DFT results

| crystal | space group | system | method | remark | result |
|---|---|---|---|---|---|
| delafossite CuRhO2 | - | antisite copper on the rhodium sublattice | r2SCAN with HSE06 band edges | - | unpaired electrons (charge 0) 2; unpaired electrons (charge -1) 1; unpaired electrons (charge -2) 0.00 |
| Ba6SrZr(BO3)6 | R-3 | vacant boron site | r2SCAN with HSE06 band edges | further charges may be stable | unpaired electrons (charge +2) 1; unpaired electrons (charge +1) 0.00; unpaired electrons (charge 0) 1; unpaired electrons (charge -1) 0.00; unpaired electrons (charge -3) 0.00 |